Task: estimate the r2SCAN result for Ni8Ru (space group I4/mmm).
Answer: E_f 0.04 eV atom⁻¹

Q: What does r2SCAN give for interstitial Cu in Hg2GeO4 (space group Fddd)?
A: The effective volume of one added copper atom is 12.7 Å³ and the ΔM_tot of the cell on adding one Cu atom is 0.00 Bohr magnetons.

Task: estimate the r2SCAN+rVV10 with HSE06 band edges result for an aluminum vacancy in GaAlSb2 (space group I-42d) (in the growth limit that most favours this defect) (remark: further charges may be stable).
Answer: E_f(q = +1, EF = E_VBM) 2.44 eV, E_f(q = -1, EF = E_VBM) 2.71 eV and E_f(q = -2, EF = E_VBM) 3.14 eV

Task: estimate the r2SCAN+rVV10 result for amorphous Sn0.71Ga0.15In0.14O1.855 (remark: a learned potential made the glass; this method failed its lab check; its conductivities tend to be low).
Answer: Allen-Feldman thermal conductivity at 100 K 0.427 W/(m K), Allen-Feldman thermal conductivity at 150 K 0.575 W/(m K), Allen-Feldman thermal conductivity at 200 K 0.679 W/(m K), Allen-Feldman thermal conductivity at 250 K 0.753 W/(m K), Allen-Feldman thermal conductivity at 400 K 0.870 W/(m K) and Allen-Feldman thermal conductivity at 500 K 0.906 W/(m K)